With r²SCAN+rVV10, we obtain for P-3m1 Ta2C(0001) on P63mc BeO(0001)A (remark: this method failed a lab check: work of separation) an ideal work of separation of 2.88 J m-2.

Calculations on a film of CdGeAs2 (110) on AlInP2 (112) [zincblende (110)] with r²SCAN+rVV10 yield a work of separation W_sep of 1.58 J m-2, a smallest atom-to-atom distance between the two slabs of 2.37 Å and an interfacial dipole shift of -0.08 eV.

Calculations on a film of Pt2Ge (10-10) on CuPN2 (110) with r²SCAN+rVV10 (remark: this method failed a lab check: work of separation) yield an ideal work of separation of 2.08 J m-2.

Calculations on a film of AgCd2GaS4 (100) on Ag2SiS3 (001) with r²SCAN+rVV10 yield an ideal work of separation of 0.77 J m-2, a shortest nearest-neighbour distance across the interface of 2.50 Å and an interface dipole potential step ΔV of 0.44 eV.

With r²SCAN+rVV10, we obtain for Ga (010) on top of C54-structured TiSi2 (010) an ideal work of separation of 2.05 J m-2, a work of adhesion (limited to the metal's work of cohesion) of 2.05 J m-2 and an interlayer distance at the interface of 1.49 Å.

Calculations on a film of Ru4Si3 (001) on Bi2GeO5 (110) with r²SCAN+rVV10 (remark: this method failed a lab check: work of separation) yield an ideal work of separation of 1.87 J m-2.

With r²SCAN+rVV10, we obtain for R-3c PrAlO3(10-11) on P21/c La2Si2O7(001) an ideal work of separation of 2.22 J m-2 and a shortest nearest-neighbour distance across the interface of 1.88 Å.

Calculations on Ta (110) on top of Mg2SiO4 (100) with r²SCAN+rVV10 (remark: this method failed its lab check) yield an ideal work of separation of 1.17 J m-2, a work of adhesion (limited to the metal's work of cohesion) of 1.17 J m-2 and an equilibrium contact angle of 126 degrees.

Calculations on a film of ZnSe (100) on CuBr (100), lattice match 2 with r²SCAN+rVV10 yield a work of separation W_sep of 1.38 J m-2, a smallest atom-to-atom distance between the two slabs of 2.32 Å and an interfacial dipole shift of 0.13 eV.

Calculations on a film of ZnTe (110) on TlInTe2 (110) with r²SCAN+rVV10 yield an ideal work of separation of 0.428 J m-2, a shortest nearest-neighbour distance across the interface of 2.78 Å and an interface dipole potential step ΔV of 0.656 eV.

Calculations on P6/mmm MgB2(10-11) on Pnma TiSi(110) with r²SCAN+rVV10 yield an ideal work of separation of 2.33 J m-2, a shortest nearest-neighbour distance across the interface of 1.97 Å and a contact potential of -0.516 eV.

With r²SCAN+rVV10, we obtain for a film of BaO2 (110) on MgB9N (10-11) an ideal work of separation of 1.64 J m-2, a shortest nearest-neighbour distance across the interface of 1.33 Å and an interface dipole potential step ΔV of -1.80 eV.

Calculations on a film of Ag3Sn (001) on HfS2 (0001) with r²SCAN+rVV10 (remark: this method failed a lab check: work of separation) yield an ideal work of separation of 0.50 J m-2.

With r²SCAN+rVV10, we obtain for a film of PdSi (101) on TiSi (001), lattice match 2 an ideal work of separation of 2.56 J m-2, a shortest nearest-neighbour distance across the interface of 2.34 Å and a contact potential of 0.889 eV.

Calculations on a film of CaB2O4 (001) on RbErS2 (10-14) with r²SCAN+rVV10 yield an ideal work of separation of 0.55 J m-2, a shortest nearest-neighbour distance across the interface of 2.27 Å and an interface dipole potential step ΔV of -0.58 eV.

Calculations on a film of CoGe2 (201) on Cs2O (10-14) with r²SCAN+rVV10 (remark: this method failed a lab check: work of separation) yield an ideal work of separation of 0.96 J m-2.